Calculated properties

* HgIn4P4S in R3m: r²SCAN+rVV10 shifted to the HSE06 gap computed E_onset − Eg 0.08 eV, lowest photon energy with direct absorption coefficient α_dir ≥ 10 μm⁻¹ 2.59 eV, linear absorption coefficient (direct transitions, 589 nm) 5.8 per μm, ideal PCE at 0.5 μm absorber thickness (direct transitions only) 30.3 %
* C7H7MnN7O in Cc: r²SCAN+rVV10 shifted to the HSE06 gap computed E_onset − Eg 0.07 eV, lowest photon energy with direct absorption coefficient α_dir ≥ 10 μm⁻¹ 4.32 eV, linear absorption coefficient (direct transitions, 589 nm) 0.00 per μm, ideal PCE at 0.5 μm absorber thickness (direct transitions only) 8.0 %
* RuBr3 in Pmmn: r²SCAN+rVV10 shifted to the HSE06 gap computed E_onset − Eg 0.23 eV, lowest photon energy with direct absorption coefficient α_dir ≥ 10 μm⁻¹ 1.55 eV, linear absorption coefficient (direct transitions, 589 nm) 1.4 per μm, ideal PCE at 0.5 μm absorber thickness (direct transitions only) 24.1 %
* C14H14Mn2N2O16P2 in P-1: r²SCAN+rVV10 shifted to the HSE06 gap computed E_onset − Eg 2.20 eV, lowest photon energy with direct absorption coefficient α_dir ≥ 10 μm⁻¹ 5.29 eV, linear absorption coefficient (direct transitions, 589 nm) 0.49 per μm, ideal PCE at 0.5 μm absorber thickness (direct transitions only) 5.9 %
* BaAu2GeSe4 in I222: r²SCAN+rVV10 shifted to the HSE06 gap computed E_onset − Eg 1.12 eV, lowest photon energy with direct absorption coefficient α_dir ≥ 10 μm⁻¹ 2.68 eV, linear absorption coefficient (direct transitions, 589 nm) 0.80 per μm, ideal PCE at 0.5 μm absorber thickness (direct transitions only) 12.1 %
* RbNaIrCl₆ in No. 149: r²SCAN+rVV10 shifted to the HSE06 gap computed E_onset − Eg 0.08 eV, lowest photon energy with direct absorption coefficient α_dir ≥ 10 μm⁻¹ 1.56 eV, linear absorption coefficient (direct transitions, 589 nm) 0.00 per μm, ideal PCE at 0.5 μm absorber thickness (direct transitions only) 21.9 %
* Li₃TbDy₂Se₆ in No. 12: r²SCAN shifted to the HSE06 gap (remark: 4f levels left out) computed E_onset − Eg 1.14 eV, lowest photon energy with direct absorption coefficient α_dir ≥ 10 μm⁻¹ 3.52 eV, linear absorption coefficient (direct transitions, 589 nm) 0.00 per μm, ideal PCE at 0.5 μm absorber thickness (direct transitions only) 0.9 %
* Cs₂Yb₂BiAs in No. 99: r²SCAN+rVV10 shifted to the HSE06 gap computed E_onset − Eg 0.12 eV, lowest photon energy with direct absorption coefficient α_dir ≥ 10 μm⁻¹ 1.93 eV, linear absorption coefficient (direct transitions, 589 nm) 18 per μm, ideal PCE at 0.5 μm absorber thickness (direct transitions only) 27.8 %
* RbKZnSn in No. 11: r²SCAN shifted to the HSE06 gap computed E_onset − Eg 0.26 eV, lowest photon energy with direct absorption coefficient α_dir ≥ 10 μm⁻¹ 1.82 eV, linear absorption coefficient (direct transitions, 589 nm) 32 per μm, ideal PCE at 0.5 μm absorber thickness (direct transitions only) 18.1 %
* BiMg2CrO6 in Cmcm: r²SCAN+U shifted to the HSE06 gap computed E_onset − Eg 0.25 eV, lowest photon energy with direct absorption coefficient α_dir ≥ 10 μm⁻¹ 4.18 eV, linear absorption coefficient (direct transitions, 589 nm) 0.90 per μm, ideal PCE at 0.5 μm absorber thickness (direct transitions only) 12.5 %
* CuNbO₃ in No. 148: r²SCAN shifted to the HSE06 gap computed E_onset − Eg 0.00 eV, lowest photon energy with direct absorption coefficient α_dir ≥ 10 μm⁻¹ 2.53 eV, linear absorption coefficient (direct transitions, 589 nm) 0.00 per μm, ideal PCE at 0.5 μm absorber thickness (direct transitions only) 14.1 %
* Sc₂TeSe₂ in No. 71: r²SCAN+rVV10 shifted to the HSE06 gap computed E_onset − Eg 0.74 eV, lowest photon energy with direct absorption coefficient α_dir ≥ 10 μm⁻¹ 2.26 eV, linear absorption coefficient (direct transitions, 589 nm) 2.0 per μm, ideal PCE at 0.5 μm absorber thickness (direct transitions only) 12.0 %
* LiS₂ in No. 14: r²SCAN shifted to the HSE06 gap computed E_onset − Eg 0.25 eV, lowest photon energy with direct absorption coefficient α_dir ≥ 10 μm⁻¹ 3.41 eV, linear absorption coefficient (direct transitions, 589 nm) 0.00 per μm, ideal PCE at 0.5 μm absorber thickness (direct transitions only) 4.7 %
* CdBeTe₂ in No. 33: r²SCAN shifted to the HSE06 gap with spin–orbit coupling computed E_onset − Eg 0.23 eV, lowest photon energy with direct absorption coefficient α_dir ≥ 10 μm⁻¹ 3.39 eV, linear absorption coefficient (direct transitions, 589 nm) 0.00 per μm, ideal PCE at 0.5 μm absorber thickness (direct transitions only) 9.5 %
* Na₂MnBr₆ in No. 14: r²SCAN+U+rVV10 shifted to the HSE06 gap computed E_onset − Eg 0.17 eV, lowest photon energy with direct absorption coefficient α_dir ≥ 10 μm⁻¹ 1.37 eV, linear absorption coefficient (direct transitions, 589 nm) 19 per μm, ideal PCE at 0.5 μm absorber thickness (direct transitions only) 27.7 %
* Cs₂Li₂US₄ in No. 12: r²SCAN+rVV10 shifted to the HSE06 gap computed E_onset − Eg 0.18 eV, lowest photon energy with direct absorption coefficient α_dir ≥ 10 μm⁻¹ 3.18 eV, linear absorption coefficient (direct transitions, 589 nm) 0.00 per μm, ideal PCE at 0.5 μm absorber thickness (direct transitions only) 6.5 %
* OsCl₃F in No. 51: r²SCAN+rVV10 shifted to the HSE06 gap computed E_onset − Eg 0.05 eV, lowest photon energy with direct absorption coefficient α_dir ≥ 10 μm⁻¹ 2.68 eV, linear absorption coefficient (direct transitions, 589 nm) 0.00 per μm, ideal PCE at 0.5 μm absorber thickness (direct transitions only) 15.6 %
* RbPu₂Br₆ in No. 162: r²SCAN+rVV10 shifted to the HSE06 gap computed E_onset − Eg 0.00 eV, lowest photon energy with direct absorption coefficient α_dir ≥ 10 μm⁻¹ 0.65 eV, linear absorption coefficient (direct transitions, 589 nm) 0.33 per μm
* K2TcN3 in Cmcm: r²SCAN shifted to the HSE06 gap computed E_onset − Eg 0.23 eV, lowest photon energy with direct absorption coefficient α_dir ≥ 10 μm⁻¹ 1.56 eV, ideal PCE at 0.5 μm absorber thickness (direct transitions only) 27.3 %
* CsIBr₆ in No. 12: r²SCAN+rVV10 shifted to the HSE06 gap computed E_onset − Eg 0.01 eV, lowest photon energy with direct absorption coefficient α_dir ≥ 10 μm⁻¹ 1.99 eV, ideal PCE at 0.5 μm absorber thickness (direct transitions only) 24.7 %
* Na₂TmSbS₄ in No. 10: r²SCAN shifted to the HSE06 gap (remark: 4f levels left out) computed E_onset − Eg 0.25 eV, lowest photon energy with direct absorption coefficient α_dir ≥ 10 μm⁻¹ 3.03 eV, linear absorption coefficient (direct transitions, 589 nm) 0.00 per μm, ideal PCE at 0.5 μm absorber thickness (direct transitions only) 12.8 %
* 21H-SiC: r²SCAN shifted to the HSE06 gap computed E_onset − Eg 1.93 eV, lowest photon energy with direct absorption coefficient α_dir ≥ 10 μm⁻¹ 5.66 eV, linear absorption coefficient (direct transitions, 589 nm) 0.00 per μm, ideal PCE at 0.5 μm absorber thickness (direct transitions only) 0.0 %
* Rb₃La₂PuO₆ in No. 12: r²SCAN shifted to the HSE06 gap computed E_onset − Eg 0.15 eV, linear absorption coefficient (direct transitions, 589 nm) 0.00 per μm, ideal PCE at 0.5 μm absorber thickness (direct transitions only) 11.6 %
* CuCrZrS₄ in No. 10: r²SCAN shifted to the HSE06 gap computed E_onset − Eg 0.04 eV, lowest photon energy with direct absorption coefficient α_dir ≥ 10 μm⁻¹ 1.68 eV, linear absorption coefficient (direct transitions, 589 nm) 31 per μm, ideal PCE at 0.5 μm absorber thickness (direct transitions only) 28.0 %